According to r²SCAN, V3WCo4Ge4 (No. 6) has an average volume per atom of 13 A^3/atom.
At the BLYP+D3(BJ) level, MgHg3S4 (No. 160) shows an average volume per atom of 26 A^3/atom.
According to GGA-PBEsol, Ti2GaN (R-3m) has an average volume per atom of 13 A^3/atom.
According to HSE06, Hf2GaC (No. 166) (+0.75% uniaxial strain along [11-20]) has an average volume per atom of 16 A^3/atom.
According to r²SCAN, BaCa2LaAg4 (No. 166) has an average volume per atom of 28 A^3/atom.
According to r2SCAN+U+rVV10, Tl2NiAs2O6 (P-1) has an average volume per atom of 17 A^3/atom.
At the r2SCAN+rVV10 level, Hg8Mo3O13 (No. 2) shows an average volume per atom of 17 A^3/atom.
According to r²SCAN, SrRh2SnSb (No. 129) has an average volume per atom of 22 A^3/atom.